formula  space group  system  method  remark  result
FeIr$_7$  Fm$\bar{3}$m  pressure: 20 GPa  SevenNet-l3i5 (machine-learned potential)  not the ground state  lowest optical-branch frequency at the BZ center (negative for an imaginary mode) 64.67 cm^-1
SrAu$_2$Sn$_2$  I4/mmm  -  optPBE-vdW  -  lowest optical-branch frequency at the BZ center (negative for an imaginary mode) 22.54 cm^-1
Hg$_4$ZnS$_3$Se$_2$  R3m  -  DFT-PBEsol  -  lowest optical-branch frequency at the BZ center (negative for an imaginary mode) 17.81 cm^-1
Ba$_3$Ti$_2$O$_7$  Fmm2  -0.75% axial strain in the [010] direction  DFT-r2SCAN  -  lowest optical-branch frequency at the BZ center (negative for an imaginary mode) 79.49 cm^-1; mean high-frequency relative permittivity 4.855; isotropically averaged refractive index n(λ → ∞) 2.203
Ge$_5$Si$_2$C  Cmm2  pressure: 4 GPa  DFT-PBEsol  -  lowest optical-branch frequency at the BZ center (negative for an imaginary mode) 75.75 cm^-1
AgCuSn  Amm2  -  DFT-PBEsol  -  lowest optical-branch frequency at the BZ center (negative for an imaginary mode) 23.12 cm^-1
Be2HgZnSe4  Cm  -  DFT-HSE06  -  lowest optical-branch frequency at the BZ center (negative for an imaginary mode) 33.52 cm^-1
CsPbSiO$_3$F  P$\bar{6}$m2  -  DFT-PBEsol  -  lowest optical-branch frequency at the BZ center (negative for an imaginary mode) -168.1 cm^-1
BeHg$_2$Zn$_2$Se$_5$  I$\bar{4}$m2  -  DFT-PBEsol  -  lowest optical-branch frequency at the BZ center (negative for an imaginary mode) 24.28 cm^-1
Sr$_2$UPbO$_6$  Fm$\bar{3}$m  -  SevenNet-l3i5 (machine-learned potential)  -  lowest optical-branch frequency at the BZ center (negative for an imaginary mode) -209.1 cm^-1
Ti$_4$N$_5$  I4/m  -  DFT-PBEsol  -  lowest optical-branch frequency at the BZ center (negative for an imaginary mode) 134.8 cm^-1
CuNbO3  C2/m  +2.4% biaxial strain in the (001) plane, other dimensions held  DFT-PBEsol  -  lowest optical-branch frequency at the BZ center (negative for an imaginary mode) 39.78 cm^-1
NbNi$_2$  Cmcm  -  DFT-HSE06  doubtful  lowest optical-branch frequency at the BZ center (negative for an imaginary mode) 33.73 cm^-1
LaZn$_2$P$_2$  I4/mmm  lattice fixed to that of LaCu$_2$P$_2$  HSEsol  -  lowest optical-branch frequency at the BZ center (negative for an imaginary mode) 114.4 cm^-1
BiSbSe2Te  P21/m  -  HSE06+D3(BJ)  -  lowest optical-branch frequency at the BZ center (negative for an imaginary mode) 42.16 cm^-1
TiNbSe$_4$  P2/m  +2% biaxial strain in (001), no Poisson relaxation  HSE06+D3(BJ)  -  lowest optical-branch frequency at the BZ center (negative for an imaginary mode) 113.0 cm^-1